Simulation summary

Compound  Symmetry  measured  Functional  Vibrational contribution to the entropy at 50 K [J/(mol K)]  Vibrational contribution to the entropy at 100 K [J/(mol K)]  Vibrational contribution to the entropy at 200 K [J/(mol K)]  Vibrational contribution to the entropy at 298 K [J/(mol K)]  Vibrational contribution to the entropy at 600 K [J/(mol K)]  Vibrational contribution to the entropy at 1000 K [J/(mol K)]
Sr4SbAsO  No. 107  -  r2SCAN+rVV10  40.6  111.3  210.7  275.8  394.1  482.3
Mg3WN4  No. 31  -  r2SCAN  5.6  24.8  76.0  125.6  239.2  334.4
LaPdP  No. 194  -  r2SCAN  13.8  41.7  83.4  111.0  162.0  199.8
ZnScInS4  No. 74  -  r2SCAN  19.6  63.0  146.3  206.5  322.7  410.9
Mn(HSO4)2  P21/c  standard entropy = 52.9 cal/(mol K) (298 K)  r2SCAN+U  25  72  153  221  378  519
SrCa2O3  No. 164  -  r2SCAN  4.8  28.2  87.0  135.0  231.0  306.0
Ti5Si3  I4/mcm  Ti5Si3 (hexagonal, P63/mcm): standard entropy = 218 J/(mol K) (298 K)  r2SCAN  5.6  35.2  114.4  178.4  308.0  407.2
pyrochlore Mn2Sc2O7  -  -  r2SCAN+U  8  35  108  178  338  470
MgBeS2  No. 8  -  r2SCAN  4.0  17.6  51.6  81.2  143.6  192.8
LaCo2B2  No. 139  -  r2SCAN  8.0  29.0  71.5  106.5  182.5  243.5
ZnNiGeO4  No. 91  -  r2SCAN+U  4.2  23.1  71.4  116.9  220.5  304.5
Mn2PtSe6  C2/m  -  r2SCAN+rVV10  32.4  103.5  222.3  304.2  456.3  569.7
VP2O7  Fdd2  -  r2SCAN+U  12  40  101  156  285  399
magnesium selenate (MgSeO4)  No. 62  -  r2SCAN  6.0  25.8  69.6  107.4  192.6  264.0
Sr3InP3  No. 62  -  r2SCAN+rVV10  28.7  86.8  181.3  245.0  363.3  451.5
sillenite-type Bi12VO20  -  -  r2SCAN+U  145  356  703  964  1485  1891
PtCu7  Fm-3m  -  r2SCAN  20.8  84.0  192.0  264.8  400.0  501.6
TiP2O6F2  No. 147  -  r2SCAN+rVV10  13  46  118  180  327  453
Ag3MnF7  No. 8  -  r2SCAN+U  51  129  260  353  534  671
Ba7CaIr2O12  No. 155  -  r2SCAN  64  194  425  603  957  1230
CsNdO2  No. 194  -  r2SCAN  16.4  44.4  91.2  125.2  191.2  241.2
LaCu3Co4O12  No. 204  -  r2SCAN+U  8  48  172  296  584  824
HgCdS2  No. 33  -  r2SCAN+rVV10  38.8  74.0  126.4  162.4  229.6  280.0
NiAu2(NH3)2(CN)4  C2/c  -  r2SCAN+rVV10  55  131  264  369  591  781